Calculated properties

Task: estimate the r2SCAN and r2SCAN+rVV10 result for As5 Ba8 F1 (#82) (remark: has imaginary modes).
Answer: ε_inf 8.03, refr. index 2.83, refractive index anisotropy (Δn) 0.135, sub-bandgap reflectance 0.229, αel 79.4 Å³ per formula unit and highest longitudinal-optic (LO) polar mode frequency 181 1/cm

Task: estimate the PET-OMat-S (machine-learned potential) result for As2 La8 N1 P1 S3 (#12).
Answer: bulk modulus K 65 GPa